When a Nb_Ge center in thortveitite-type scandium pyrogermanate (1 out of 6) is calculated with AM05, the net spin moment of the cell is 0.999 μB and the largest spin moment on one atom is 0.528 μB. When a neutral Sc vacancy (site 4 of 4) in Sc4InAl2N7 (Cm) (42-atom cell) is calculated with DFT (r2SCAN) (remark: doubtful: the moment doesn't fit the electron count, so bands are partly filled on this k-mesh), the net spin moment of the cell is 1.179 μB and the largest spin moment on one atom is 0.487 μB. When a neutral Bi_I center in a sheet of Bi2O2BrI (24 atoms per supercell) is calculated with SOGGA (remark: doubtful: the moment doesn't fit the electron count, so bands are partly filled on this k-mesh), the net spin moment of the cell is 0.667 μB and the largest spin moment on one atom is 0.234 μB. When P substituting for O (next to 4 Sc) in ScO2 (C2/m) (1 in 16) is calculated with DFT-LDA, the net spin moment of the cell is 1 μB and the largest spin moment on one atom is 0.698 μB. When a neutral O vacancy (site 6 of 12) in PbBi3Fe3TiO12 (P1) (40-atom cell) is calculated with Hartree-Fock (remark: not the ground state), the net spin moment of the cell is 28 μB and the largest spin moment on one atom is 4.465 μB. When a Re_Sb center in tellurantimony (antimony telluride) (1 out of 14) is calculated with optB86b-vdW, the net spin moment of the cell is 1.922 μB and the largest spin moment on one atom is 1.045 μB. We ran DFT (r2SCAN) on a neutral V_Ga center (site 2 of 5) in Ga5AlAsSb5 (#156) (36 atoms per supercell) (remark: doubtful) and found that its net spin moment of the cell is 0.373 μB and its largest spin moment on one atom is 0.047 μB. We ran DFT (PBEsol) on a neutral V_Rb center in RbHg2F5 (#71) (32 atoms per supercell) and found that its net spin moment of the cell is 1 μB and its largest spin moment on one atom is 0.104 μB.